Crystal & Symmetry & System & expt. & Functional & Result \\
\hline
WBaO4 & #141 & - & WBaO4 (I41/a): heat capacity 133.8 J/(mol K) (298 K); WBaO4 (tetragonal, I41/a): standard entropy 152 J/(mol K) & r2SCAN & lowest optical phonon at the zone centre (negative if imaginary) 53.15 cm⁻¹; mean Grüneisen parameter at 300 K 0.383; heat capacity at constant pressure at 300 K 116.88 J/(mol K); entropy at 298.15 K 163.38 J/(mol K) \\
ordered GaP0.25As0.5Sb0.25 & #111 & - & - & r2SCAN & lowest optical phonon at the zone centre (negative if imaginary) 77.20 cm⁻¹; mean linear thermal expansion coefficient at 300 K 6.107 10⁻⁶/K; mean Grüneisen parameter at 300 K 0.776; heat capacity at constant pressure at 300 K 46.30 J/(mol K); entropy at 298.15 K 64.40 J/(mol K) \\
Al4AsSb3 & P3m1 & - & - & PET-OMAD-S (machine-learned potential) & lowest optical phonon at the zone centre (negative if imaginary) 42.33 cm⁻¹; mean linear thermal expansion coefficient at 300 K 2.830 10⁻⁶/K; thermal expansion coefficient across the c axis at 300 K 6.873 10⁻⁶/K; thermal expansion coefficient along the c axis at 300 K -5.255 10⁻⁶/K; mean Grüneisen parameter at 300 K 0.337; heat capacity at constant pressure at 300 K 181.52 J/(mol K) \\
CaHgO2 & R-3m & - & - & PET-OMAD-S (machine-learned potential) & lowest optical phonon at the zone centre (negative if imaginary) 120.8 cm⁻¹; mean linear thermal expansion coefficient at 300 K 8.658 10⁻⁶/K; thermal expansion coefficient across the c axis at 300 K 11.46 10⁻⁶/K; thermal expansion coefficient along the c axis at 300 K 3.060 10⁻⁶/K; mean Grüneisen parameter at 300 K 0.848; heat capacity at constant pressure at 300 K 84.08 J/(mol K) \\
TiCoBi & F-43m & - & - & PET-OMAD-S (machine-learned potential) & lowest optical phonon at the zone centre (negative if imaginary) 207.8 cm⁻¹; mean linear thermal expansion coefficient at 300 K 8.872 10⁻⁶/K; mean Grüneisen parameter at 300 K 1.574; heat capacity at constant pressure at 300 K 70.62 J/(mol K); entropy at 298.15 K 95.73 J/(mol K) \\
SnBePAs & #24 & - & - & PET-OMAD-S (machine-learned potential) & lowest optical phonon at the zone centre (negative if imaginary) 85.22 cm⁻¹; mean linear thermal expansion coefficient at 300 K 4.562 10⁻⁶/K; mean Grüneisen parameter at 300 K 0.549; heat capacity at constant pressure at 300 K 84.72 J/(mol K); entropy at 298.15 K 107.32 J/(mol K) \\
Cu2LiSi & #225 & pressurized to 20 GPa & - & PBEsol & lowest optical phonon at the zone centre (negative if imaginary) 192.5 cm⁻¹; mean linear thermal expansion coefficient at 300 K 9.085 10⁻⁶/K; mean Grüneisen parameter at 300 K 1.653; heat capacity at constant pressure at 300 K 83.36 J/(mol K); entropy at 298.15 K 88.64 J/(mol K) \\
Al4RhCaSi2 & #123 & - & - & PET-OMAD-S (machine-learned potential) & lowest optical phonon at the zone centre (negative if imaginary) 111.0 cm⁻¹; mean linear thermal expansion coefficient at 300 K 12.92 10⁻⁶/K; mean Grüneisen parameter at 300 K 1.607; heat capacity at constant pressure at 300 K 181.60 J/(mol K); entropy at 298.15 K 207.28 J/(mol K) \\
TaAs & #187 & - & - & PBEsol & lowest optical phonon at the zone centre (negative if imaginary) 248.9 cm⁻¹; mean linear thermal expansion coefficient at 300 K 5.953 10⁻⁶/K; mean Grüneisen parameter at 300 K 1.443; heat capacity at constant pressure at 300 K 46.92 J/(mol K); entropy at 298.15 K 60.62 J/(mol K) \\
Y2O2Te & #139 & - & - & PET-OMAD-S (machine-learned potential) & lowest optical phonon at the zone centre (negative if imaginary) 46.70 cm⁻¹; mean linear thermal expansion coefficient at 300 K 21.82 10⁻⁶/K; thermal expansion coefficient across the c axis at 300 K 2.924 10⁻⁶/K; thermal expansion coefficient along the c axis at 300 K 59.60 10⁻⁶/K; mean Grüneisen parameter at 300 K 2.658; heat capacity at constant pressure at 300 K 112.35 J/(mol K) \\
Be2AsN3 & #36 & - & - & PET-OMAD-S (machine-learned potential) & lowest optical phonon at the zone centre (negative if imaginary) 198.8 cm⁻¹; mean linear thermal expansion coefficient at 300 K 4.275 10⁻⁶/K; mean Grüneisen parameter at 300 K 0.899; heat capacity at constant pressure at 300 K 85.32 J/(mol K); entropy at 298.15 K 55.248 J/(mol K) \\
Ti3Te & #223 & - & - & PBEsol & lowest optical phonon at the zone centre (negative if imaginary) 103.5 cm⁻¹; mean linear thermal expansion coefficient at 300 K 10.71 10⁻⁶/K; mean Grüneisen parameter at 300 K 1.723; heat capacity at constant pressure at 300 K 99.36 J/(mol K); entropy at 298.15 K 130.32 J/(mol K) \\
stannite Cu2ZnGeSe4 & I-42m & - & - & PBEsol & lowest optical phonon at the zone centre (negative if imaginary) 60.90 cm⁻¹; mean linear thermal expansion coefficient at 300 K 7.893 10⁻⁶/K; mean Grüneisen parameter at 300 K 0.898; heat capacity at constant pressure at 300 K 190.40 J/(mol K); entropy at 298.15 K 293.84 J/(mol K) \\
Heusler InPd2Ti & - & - & - & r2SCAN & lowest optical phonon at the zone centre (negative if imaginary) 89.31 cm⁻¹; mean linear thermal expansion coefficient at 300 K 13.79 10⁻⁶/K; mean Grüneisen parameter at 300 K 2.651; heat capacity at constant pressure at 300 K 101.44 J/(mol K); entropy at 298.15 K 165.04 J/(mol K) \\
Bi2CdK4 & #166 & - & - & PBEsol & lowest optical phonon at the zone centre (negative if imaginary) 20.12 cm⁻¹; mean linear thermal expansion coefficient at 300 K 27.66 10⁻⁶/K; thermal expansion coefficient across the c axis at 300 K 36.30 10⁻⁶/K; thermal expansion coefficient along the c axis at 300 K 10.39 10⁻⁶/K; mean Grüneisen parameter at 300 K 1.101; heat capacity at constant pressure at 300 K 176.82 J/(mol K) \\
PdTa & #129 & - & - & PET-OMAD-S (machine-learned potential) & lowest optical phonon at the zone centre (negative if imaginary) 121.8 cm⁻¹; mean linear thermal expansion coefficient at 300 K 7.910 10⁻⁶/K; mean Grüneisen parameter at 300 K 2.039; heat capacity at constant pressure at 300 K 48.68 J/(mol K); entropy at 298.15 K 74.32 J/(mol K) \\
defect chalcopyrite Al2CdS4 & #82 & - & - & PET-OMAD-S (machine-learned potential) & lowest optical phonon at the zone centre (negative if imaginary) 85.99 cm⁻¹; mean linear thermal expansion coefficient at 300 K 7.702 10⁻⁶/K; mean Grüneisen parameter at 300 K 0.579; heat capacity at constant pressure at 300 K 151.90 J/(mol K); entropy at 298.15 K 191.73 J/(mol K) \\
CaF2 & #225 & - & linear thermal expansion coefficient 18.9 10⁻⁶/K (Kodak Irtran 3), Grüneisen parameter 1.83, heat capacity 66.9 J/(mol K) (fluorite, 298 K), standard entropy 16.4 cal/(mol K) (fluorite, 298 K) & PBEsol & lowest optical phonon at the zone centre (negative if imaginary) 250.3 cm⁻¹; mean linear thermal expansion coefficient at 300 K 18.98 10⁻⁶/K; mean Grüneisen parameter at 300 K 1.808; heat capacity at constant pressure at 300 K 67.77 J/(mol K); entropy at 298.15 K 69.60 J/(mol K) \\
SnRhTa & #216 & - & - & r2SCAN & lowest optical phonon at the zone centre (negative if imaginary) 161.3 cm⁻¹; mean linear thermal expansion coefficient at 300 K 6.087 10⁻⁶/K; mean Grüneisen parameter at 300 K 1.643; heat capacity at constant pressure at 300 K 71.46 J/(mol K); entropy at 298.15 K 100.05 J/(mol K) \\
CSi7 & #25 & - & - & PET-OMAD-S (machine-learned potential) & lowest optical phonon at the zone centre (negative if imaginary) 106.7 cm⁻¹; mean linear thermal expansion coefficient at 300 K 1.737 10⁻⁶/K; mean Grüneisen parameter at 300 K 0.292; heat capacity at constant pressure at 300 K 152.64 J/(mol K); entropy at 298.15 K 144.40 J/(mol K) \\
Be2MgN2 & #164 & - & - & PET-OMAD-S (machine-learned potential) & lowest optical phonon at the zone centre (negative if imaginary) 325.2 cm⁻¹; mean linear thermal expansion coefficient at 300 K 7.162 10⁻⁶/K; thermal expansion coefficient across the c axis at 300 K 7.460 10⁻⁶/K; thermal expansion coefficient along the c axis at 300 K 6.567 10⁻⁶/K; mean Grüneisen parameter at 300 K 1.291; heat capacity at constant pressure at 300 K 72.90 J/(mol K) \\
WV & #227 & - & - & r2SCAN & lowest optical phonon at the zone centre (negative if imaginary) 192.1 cm⁻¹; mean linear thermal expansion coefficient at 300 K 5.608 10⁻⁶/K; mean Grüneisen parameter at 300 K 1.622; heat capacity at constant pressure at 300 K 47.50 J/(mol K); entropy at 298.15 K 57.82 J/(mol K) \\
ordered AlP0.6As0.4 & #44 & - & - & PBEsol & lowest optical phonon at the zone centre (negative if imaginary) 78.43 cm⁻¹; mean electronic relative permittivity 8.814; mean linear thermal expansion coefficient at 300 K 2.834 10⁻⁶/K; mean Grüneisen parameter at 300 K 0.417; heat capacity at constant pressure at 300 K 42.50 J/(mol K); entropy at 298.15 K 48.30 J/(mol K) \\
AlTlPAs & #160 & - & - & r2SCAN & lowest optical phonon at the zone centre (negative if imaginary) 51.78 cm⁻¹; mean linear thermal expansion coefficient at 300 K 5.601 10⁻⁶/K; thermal expansion coefficient across the c axis at 300 K 5.341 10⁻⁶/K; thermal expansion coefficient along the c axis at 300 K 6.122 10⁻⁶/K; mean Grüneisen parameter at 300 K 0.730; heat capacity at constant pressure at 300 K 90.36 J/(mol K) \\